| Formula | Space group | Case | Theory | Calculated band-gap energy [eV] |
|---|---|---|---|---|
| Bi3GaIn2 | I-4m2, No. 119 | on the lattice of In2GaSb3 | GGA-PBEsol | 0.0 |
| Br4Rb2V | I4/mmm, No. 139 | - | HSE06 hybrid DFT | 3.8 |
| ordered In0.5Ga0.5SeI | Cm, No. 8 | +1.5% biaxial strain in the (010) plane, other dimensions held | rVV10 | 0.7 |
| Ba4RhP | C2/m | +1.6% biaxial strain in the (001) plane | HSE06 hybrid DFT | 0.0 |
| Co2Hf4NiPd | Pmm2, No. 25 | 1 + 1 superlattice | OFR2 | 0.0 |
| Au5In | P-62m | - | DFT-LDA | 0.0 |
| Cs2GeS3 | C2/m, No. 12 | - | GGA-PBEsol | 2.3 |
| C14H13NO4S | P21, No. 4 | - | HSE06 hybrid DFT | 4.3 |
| CaRh2P2 | P3221 | - | HSE06 hybrid DFT | 0.4 |
| CoCrFe2P2 | Pmc21, No. 26 | - | r2SCAN meta-GGA | 0.0 |
| BGaLi2S4 | I-4, No. 82 | - | HSE06 hybrid DFT | 4.0 |
| InScSe3Zn | P21/m, No. 11 | - | HSE06 hybrid DFT | 1.4 |
| MgO9Rh2Sr3 | P-3m1, No. 164 | - | r2SCAN meta-GGA | 0.0 |
| H6K2N3Na | P42/m, No. 84 | - | r2SCAN meta-GGA | 2.6 |
| Ba2O12PbSnTi4 | Pmm2, No. 25 | - | DD-r2SCANH with spin-orbit coupling | 3.1 |
| CuLaSe3Sn | P21/m, No. 11 | - | HSE06 hybrid DFT | 1.5 |